DFT results

Cu2Ge (space group Fm-3m) | DFT (LDA) | volume of the unit cell: 170.6 Å³ | number of atoms in the cell: 12 | volume per atom: 14.22 Å³
tungsten silicide (WSi2) (space group P6/mmm, #191) | DFT-r2SCAN | cell volume V (3 atoms): 41.20 Å³
In2Ga2PAs3 (space group R3m, #160) | DFT-PBEsol | unit-cell volume (hexagonal axes): 593.2 Å³ | number of formula units Z: 3
Cd2HfO4 (space group Pbam, #55) | DFT-PBE | cell volume (Z = 2): 188.6 Å³
K2CaY2Te5 (space group R3m, #160) | r2SCAN+rVV10 | volume of the conventional unit cell (hexagonal axes, Z = 3): 1040 Å³
LaFeRhSi2 (space group I-4m2, #119) | DFT-r2SCAN | volume of the unit cell: 172.5 Å³ | number of atoms in the cell: 10
B2AsN (space group P-4m2, #115) | DFT (LDA) | conventional cell volume (4 atoms): 37.07 Å³ | volume per atom: 9.268 Å³
GdCoPb2Si (space group Fmm2, #42) | DFT-PBEsol | volume of the conventional unit cell (20 atoms): 432.4 Å³